First-principles data

With MACE-MPA-0 (machine-learned potential), we obtain for CaMg₂Zn₃ [P4/mmm] a unit cell volume of 120.7 Å³ and a number of formula units Z of 1.
Calculations on SrTaP2Cl [Ima2] with PET-OMAD-S (machine-learned potential) yield a unit cell volume (Z = 4) of 454.2 Å³.
With r2SCAN, we obtain for Hf₄CN [I4₁md] a unit cell volume of 379.7 Å³ and a number of atoms in the cell of 24.
With r2SCAN, we obtain for matlockite-type CaClF a unit cell volume (6 atoms) of 102.7 Å³.
With PBEsol, we obtain for Pd₂AuHg [Fm-3m] a unit cell volume of 264.4 Å³ and a number of formula units Z of 4.
With r2SCAN, we obtain for Rb₄Sn₉ [I4mm] a unit cell volume (26 atoms) of 1095 Å³.
With r2SCAN, we obtain for TiNbVBi [I4/mmm] a unit cell volume (16 atoms) of 290.7 Å³.
With PBEsol, we obtain for ordered PtGe₀.₂₅Si₀.₇₅ [Pm] a unit cell volume of 121.8 Å³, a number of atoms in the cell of 8 and a volume per atom of 15.22 Å³.
Calculations on CaNiC₂ [Amm2] with MACE-MPA-0 (machine-learned potential) yield a unit cell volume (8 atoms) of 104.2 Å³ and a volume per atom of 13.02 Å³.
Calculations on Al4P3Sb [Cm] with PBE yield a unit cell volume of 367.3 Å³ and a number of atoms in the cell of 16.
With PBEsol, we obtain for Ag₂HgGeTeSSe₂ [P1] a unit cell volume of 208.6 Å³, a number of atoms in the cell of 8 and a volume per atom of 26.07 Å³.
Calculations on LiInCo₄Se₈ [F-43m] with r2SCAN yield a unit cell volume of 1094 Å³ and a number of formula units Z of 4.